DFT results

Ga5SbP4 [Imm2]
functional: a calculation of effective masses (r²SCAN on HSE06's structure, without spin-orbit coupling)
hole effective mass in the lightest direction: 0.11 m0
highest hole effective mass in any crystal direction: 31.46 m0
VB1–VB2 splitting at the VBM: 1.14 eV
smallest splitting between the lowest and next conduction bands near the conduction band minimum: 0.12 eV
minimum splitting between the top two valence bands near the VBM: 0.55 eV
r2SCAN mean effective mass m* of the heavier carrier type: 0.30 m0

Pb$_3$GeS$_4$ [R3m, #160]
functional: a calculation of effective masses (r²SCAN on HSE06's structure, without spin-orbit coupling)
hole effective mass in the lightest direction: 0.30 m0
highest hole effective mass in any crystal direction: 0.33 m0
VB1–VB2 splitting at the VBM: 0.57 eV
smallest splitting between the lowest and next conduction bands near the conduction band minimum: 0.37 eV
minimum splitting between the top two valence bands near the VBM: 0.52 eV
maximum electron or hole effective mass over all directions (r2SCAN): 0.33 m0

Ga$_2$CuGe$_2$P$_5$ [C2, #5]
functional: r2SCAN
hole effective mass in the lightest direction: 0.15 m0
highest hole effective mass in any crystal direction: 1.97 m0
hole DOS mass: 0.55 m0
VB1–VB2 splitting at the VBM: 0.13 eV
minimum splitting between the top two valence bands near the VBM: 0.08 eV
splitting between the spin-up and spin-down valence band maxima: 0.00 eV

SnGa$_2$ZnP$_4$ [Pm, #6]
functional: a calculation of effective masses (r²SCAN on HSE06's structure, without spin-orbit coupling)
hole effective mass in the lightest direction: 0.16 m0
highest hole effective mass in any crystal direction: 42.15 m0
VB1–VB2 splitting at the VBM: 0.19 eV
smallest splitting between the lowest and next conduction bands near the conduction band minimum: 0.46 eV
minimum splitting between the top two valence bands near the VBM: 0.16 eV
r2SCAN mean effective mass m* of the heavier carrier type: 0.37 m0

LaInS2 [R-3m]
functional: r2SCAN
hole effective mass in the lightest direction: 0.26 m0
highest hole effective mass in any crystal direction: 0.57 m0
VB1–VB2 splitting at the VBM: 1.69 eV
smallest splitting between the lowest and next conduction bands near the conduction band minimum: 0.15 eV
smallest r2SCAN-calculated vertical energy distance from the hole band to the next band near the VB edge: 1.59 eV

Li2SnO3 [C2/m]
functional: a calculation of effective masses (r²SCAN on HSE06's structure, without spin-orbit coupling)
hole effective mass in the lightest direction: 1.58 m0
highest hole effective mass in any crystal direction: 3.73 m0
VB1–VB2 splitting at the VBM: 0.36 eV
smallest splitting between the lowest and next conduction bands near the conduction band minimum: 3.03 eV
minimum splitting between the top two valence bands near the VBM: 0.00 eV

Pb2ZrTiO6 [I4mm]
functional: a calculation of effective masses (r²SCAN on HSE06's structure, without spin-orbit coupling)
hole effective mass in the lightest direction: 0.47 m0
highest hole effective mass in any crystal direction: 1.11 m0
VB1–VB2 splitting at the VBM: 0.73 eV
smallest splitting between the lowest and next conduction bands near the conduction band minimum: 0.15 eV
minimum splitting between the top two valence bands near the VBM: 0.56 eV

ZnScGaO4 [R3m]
functional: a calculation of effective masses (r²SCAN on HSE06's structure, without spin-orbit coupling)
hole effective mass in the lightest direction: 1.68 m0
VB1–VB2 splitting at the VBM: 0.00 eV
smallest splitting between the lowest and next conduction bands near the conduction band minimum: 1.97 eV
minimum splitting between the top two valence bands near the VBM: 0.00 eV